Task: estimate the r2SCAN result for triclinic Na2PdIrF8 (P-1).
Answer: total magnetic moment per atom 0.08 μB per atom